Simulation summary

zinc aluminate spinel, interstitial Zn (Znᵢ), at the allowed chemical potentials that minimize its formation energy by r2SCAN with HSE06 band edges (remark: further charges may be stable) → ΔE_f(q = +2) with the Fermi energy at the VBM -2.43 eV
As₂SSe₂ (R3̄m) by r2SCAN+D3(BJ) → mean atomic volume 22 Å^3/atom
Y₄Se₃S₂ (C2/m) by r2SCAN+rVV10 → wavelength of the reflectance dip 600 nm, R at the reflectance dip 4 %
Ag₂CrO₂(PO₄) (C2/m) by r2SCAN+U → μ_Cr 0.90 μB
Pb₃SnSe₄ (R3̄m), -1% (0001) biaxial strain by HISS → calculated band gap 0.4 eV
Ca2VO4Cl (Pbcm), V vacancy by r2SCAN with HSE06 band edges (remark: further charges may be stable) → trap level E_t − E_v (-/2-) 3.27 eV, trap depth E_c − E_t (-/2-) 1.66 eV, trap level E_t − E_v (2-/3-) 3.75 eV, trap depth E_c − E_t (2-/3-) 1.18 eV, trap level E_t − E_v (4-/5-) 4.74 eV, trap depth E_c − E_t (4-/5-) 0.19 eV
Gd₂NF₃ (Ibam) by r2SCAN → m_e*[001] 0.77 m₀, conduction-band effective mass along b 0.81 m₀, electron m* (∥ a) 1.0 m₀
MgAuZn (Pm), fixed MgRhZn cell by vdW-DF2 → DOS within ~0.2 eV of E_F 0.285 states/eV per atom
In₃TaS₄ (I4̄3m) by r2SCAN → volumetric mass density 4.87 g/cm3, energy relative to competing phases 187 meV/atom, atomisation energy per atom 4.04 eV/atom
Mg2FeInMo2O8 (Imm2) by r2SCAN+U → largest atom-resolved magnetic moment 3.78 μB, magnetic polarization J 0.00 T, energy gain of the FM state over the most stable alternative spin configuration -191.7 meV per magnetic atom
manganese sulfate (MnSO₄) (F4̄3m) by r2SCAN+U → EFG asymmetry parameter η at the O site 0.00, O quadrupolar coupling magnitude 9.32 MHz, highest-frequency O NQR line 2.80 MHz
HgZn4Se4Te (Imm2) by r2SCAN → CBM effective mass 0.09 m₀
CoZnSn (Cmcm) by r2SCAN → DOS(E_F) (with SOC) 0.22 per eV per atom
Zn₂NI (Pnma) by r2SCAN → conduction-band Fröhlich electron–phonon coupling constant 1.55, stabilisation energy of the electron polaron 29 meV, polaron effective mass m*_p (electron) 0.26 m₀, mean polar LO phonon energy 19 meV
V₃Sn contact to Ge(110) by r2SCAN with HSE06 band edges (remark: this method failed its lab check) → Schottky barrier height for electrons 0.60 eV, Schottky barrier height for holes 0.06 eV
SrLaInO₄ (Pca2₁), H in an interstitial position (Hᵢ) by r2SCAN with HSE06 band edges → trap level E_t − E_v (+/-) 3.08 eV, trap depth E_c − E_t (+/-) 1.22 eV